With CHGNet 0.3.0+D3(BJ) (machine-learned potential), we obtain for a 2D sheet of GeSSe (P3m1) (2-layer-thick film) a cleavage energy of 0.42 J/m2.
With r2SCAN+D3(BJ), we obtain for a 2D sheet of 1T-hafnium diselenide (1L) a cleavage energy of 0.33 J/m2.
Calculations on a sheet of GeBi2Te4 (R-3m) (1 layer) with vdW-DF-C09 yield a cleavage energy of 0.44 J/m2.
Calculations on a 2D sheet of BiSbTe3 (R3m) (3-layer-thick film) with MACE-MPA-0+D3(BJ) (machine-learned potential) yield a cleavage energy of 0.50 J/m2.
With MACE-MPA-0+D3(BJ) (machine-learned potential), we obtain for a sheet of CeOS (P3m1) (1 layer) a cleavage energy of 0.28 J/m2.
Calculations on a sheet of BiSbSe3 (R3m) (2 layers) with PBEsol+D3(BJ) yield a cleavage energy of 0.71 J/m2.
With rev-vdW-DF2, we obtain for a 2D sheet of boron nitride (Fmm2) (1L) a cleavage energy of 0.33 J/m2.
Calculations on a 2D sheet of SnSb2Te4 (R-3m) (1L) with DFT-LDA yield a cleavage energy of 0.32 J/m2.
With PET-OMat-S+D3(BJ) (machine-learned potential), we obtain for a sheet of ZrPI (P3m1) (1 layer) a cleavage energy of 0.45 J/m2.
With DFT-LDA, we obtain for a 2D sheet of ordered Hf0.5Ti0.5AsBr (Pm) (2-layer-thick film) a cleavage energy of 0.35 J/m2.
Calculations on a 2D sheet of boron phosphide (P6_3/mmc) (1L) with DFT-LDA yield a cleavage energy of 0.18 J/m2.
Calculations on a sheet of InTe (R3m) (1 layer) with r2SCAN+D3(BJ) yield a cleavage energy of 0.24 J/m2.